* BaCu2F7 [C2/c]: r2SCAN meta-GGA density 5.19 g/cm³
* MnTa7Ti4 [#123]: r2SCAN meta-GGA density 12.03 g/cm³, formation energy ΔEcp relative to the most competing phases 83 meV/atom, cohesion energy 6.42 eV/atom, density of states at the Fermi energy 1.35 per eV per atom
* Rb3FeS3 [Cmce]: r²SCAN+rVV10 density 3.25 g/cm³
* BaS4SnZn [#43]: r2SCAN meta-GGA density 3.93 g/cm³, formation energy ΔEcp relative to the most competing phases -12 meV/atom, cohesion energy 3.90 eV/atom; vs experiment: density 3.99 g/cm³ (calculated from lattice parameters)
* KNaNb2S6 [#8]: DFT (PBEsol) density 3.300 g/cm³, mean nearest-neighbour distance 2.467 angstrom, a-axis lattice constant 8.772 angstrom, cell parameter along the b axis 8.781 angstrom, cell parameter along the c axis 5.752 angstrom, β (conventional cell) 90.36 °
* AuMgSr2 [#160]: r2SCAN meta-GGA density 4.396 g/cm³, mean nearest-neighbour distance 3.066 angstrom, a-axis lattice constant 4.658 angstrom, cell parameter along the c axis 23.91 angstrom, average nearest-neighbor distance at the 3-coordinate Au site 2.689 angstrom
* GeLi2Se3 [#9]: r²SCAN+rVV10 density 3.84 g/cm³, formation energy ΔEcp relative to the most competing phases -3 meV/atom, cohesion energy 3.46 eV/atom
* InAl3N2P2 [Cmm2]: DFT (PBEsol) density 3.727 g/cm³, mean nearest-neighbour distance 2.086 angstrom, a-axis lattice constant 6.991 angstrom, cell parameter along the b axis 7.251 angstrom, cell parameter along the c axis 5.023 angstrom, average nearest-neighbor distance at the 4-coordinate P site 2.347 angstrom
* O12SnV6 [#148]: r2SCAN meta-GGA density 5.39 g/cm³, formation energy ΔEcp relative to the most competing phases 69 meV/atom, cohesion energy 5.92 eV/atom, density of states at the Fermi energy 0.34 per eV per atom
* Bi2IInSe4 [#12]: r²SCAN+rVV10 density 7.02 g/cm³, formation energy ΔEcp relative to the most competing phases 3 meV/atom, cohesion energy 3.03 eV/atom
* glassy Ge44Se56: r²SCAN+rVV10 (remark: a learned potential made the glass) density 4.621 g/cm³, elastic modulus 23.428 GPa, average coordination number 2.870, average distance between bonded atoms 2.464 angstrom, ΔEf -0.156 eV/atom
* C4SiTi6 [#63]: r2SCAN meta-GGA density 4.66 g/cm³, formation energy ΔEcp relative to the most competing phases 3 meV/atom, cohesion energy 6.70 eV/atom, density of states at the Fermi energy 0.30 per eV per atom
* AlDy2O5Rb [#14]: r2SCAN meta-GGA density 5.76 g/cm³
* Ba7Bi8TeCl40 [P2], no spin: HSEsol density 3.60 g/cm³
* glassy Al0.8P0.2O1.7: r²SCAN+rVV10 (remark: a learned potential made the glass) density 2.854 g/cm³, elastic modulus 108.836 GPa, cation coordination number (mean) 4.373, average distance between bonded atoms 1.746 angstrom, ΔEf -3.029 eV/atom
* Hg3PbS4 [P-43m]: r2SCAN meta-GGA density 6.894 g/cm³, mean nearest-neighbour distance 2.612 angstrom, a-axis lattice constant 6.089 angstrom, mean nearest-neighbour (NN) distance of mercury for a coordination number of 4 2.584 angstrom, mean nearest-neighbour (NN) distance of lead for a coordination number of 4 2.810 angstrom
* Cl6CoNi [#160]: rev-vdW-DF2 density 3.244 g/cm³, mean nearest-neighbour distance 2.244 angstrom, a-axis lattice constant 10.20 angstrom, cell parameter along the c axis 16.90 angstrom
* glassy Ti0.69Pb0.18Si0.13O1.82: r²SCAN+rVV10 (remark: a learned potential made the glass) density 4.617 g/cm³, elastic modulus 77.086 GPa, cation coordination number (mean) 5.420, average distance between bonded atoms 2.038 angstrom, ΔEf -2.997 eV/atom
* glassy Zr0.57Ba0.33Ti0.1O1.67: r²SCAN+rVV10 (remark: a learned potential made the glass) density 5.137 g/cm³, elastic modulus 80.383 GPa, cation coordination number (mean) 6.339, average distance between bonded atoms 2.349 angstrom, ΔEf -3.512 eV/atom
* La3MoO6 [R-3]: r²SCAN+U density 6.12 g/cm³, formation energy ΔEcp relative to the most competing phases 45 meV/atom
* RbTl3V2O7 [P3m1]: r2SCAN meta-GGA density 6.30 g/cm³
* Ca2O8Ti3 [#12]: r2SCAN meta-GGA density 3.66 g/cm³, formation energy ΔEcp relative to the most competing phases 9 meV/atom, cohesion energy 6.56 eV/atom
* Mn3N4W [#215]: r2SCAN meta-GGA density 6.75 g/cm³, cohesion energy 5.23 eV/atom
* Ag16Cd7Ge8NbTe8Se24 [Cm]: r²SCAN+rVV10 density 5.81 g/cm³, formation energy ΔEcp relative to the most competing phases 77 meV/atom, cohesion energy 3.15 eV/atom, density of states at the Fermi energy 0.13 per eV per atom